- ordered RhClI1.5Br0.5 [P1]: r2SCAN+D3(BJ) unit-cell volume 228.9 Å³, number of atoms in the cell 8, volume per atom 28.61 Å³
- CsKCa2P2 (cesium potassium calcium phosphide) [P4mm]: PET-OMat-S (machine-learned potential) unit cell volume 202.2 Å³, number of formula units Z 1
- CsLuTe2 (cesium lutetium telluride) [R-3m]: r2SCAN unit cell volume (hexagonal axes) 460.3 Å³, number of formula units Z 3
- MgCrF4 (magnesium chromium fluoride) [Cc]: r2SCAN+U unit-cell volume 282.2 Å³, number of formula units Z 4
- 1T-titanium diselenide: optB88-vdW unit cell volume (Z = 1) 68.15 Å³, volume per atom 22.72 Å³
- NaRaP3O9·3H2O [P-1]: r2SCAN0 unit cell volume (Z = 2) 556.6 Å³
- intermetallic In3Pb [Cmmm]: r2SCAN unit cell volume 221.1 Å³, number of formula units Z 2
- YCuHfS4 (yttrium copper hafnium sulfide) [Imma]: PBEsol unit cell volume 581.5 Å³, number of atoms in the cell 28